DFT results

1. AlY3O (Pm-3m): HISS Poisson's ratio from the Hill-averaged bulk and shear moduli 0.243, vL (polycrystal) 5.830 km s⁻¹, transverse wave speed cT in a polycrystalline solid 3.396 km s⁻¹, elastic-constant Debye temperature TD 407.0 K
2. rhombohedral lanthanum aluminium oxide: PBEsol Poisson's ratio from the Hill-averaged bulk and shear moduli 0.386, vL (polycrystal) 6.295 km s⁻¹, transverse wave speed cT in a polycrystalline solid 2.716 km s⁻¹, elastic-constant Debye temperature TD 412.9 K
3. Ir6Y2B (Fm-3m): PBEsol Poisson's ratio from the Hill-averaged bulk and shear moduli 0.280, vL (polycrystal) 5.024 km s⁻¹, transverse wave speed cT in a polycrystalline solid 2.776 km s⁻¹, elastic-constant Debye temperature TD 373.0 K
4. AlRuIrTa (R3m): MACE-MPA-0 (machine-learned potential) Poisson's ratio from the Hill-averaged bulk and shear moduli 0.407
5. CaP2 (P2_1/m): r²SCAN Poisson's ratio from the Hill-averaged bulk and shear moduli 0.244, vL (polycrystal) 6.248 km s⁻¹, transverse wave speed cT in a polycrystalline solid 3.636 km s⁻¹, elastic-constant Debye temperature TD 439.5 K
6. Fe2CaB2 (I4/mmm): r²SCAN Poisson's ratio from the Hill-averaged bulk and shear moduli 0.216, vL (polycrystal) 6.415 km s⁻¹, transverse wave speed cT in a polycrystalline solid 3.861 km s⁻¹, elastic-constant Debye temperature TD 540.7 K
7. AlWTaTi (Pmmm): PBEsol Poisson's ratio from the Hill-averaged bulk and shear moduli 0.349, vL (polycrystal) 4.869 km s⁻¹, transverse wave speed cT in a polycrystalline solid 2.344 km s⁻¹, elastic-constant Debye temperature TD 311.2 K
8. Ga2IrRhBa (I-4m2): PBEsol Poisson's ratio from the Hill-averaged bulk and shear moduli 0.266, vL (polycrystal) 3.715 km s⁻¹, transverse wave speed cT in a polycrystalline solid 2.098 km s⁻¹, elastic-constant Debye temperature TD 256.8 K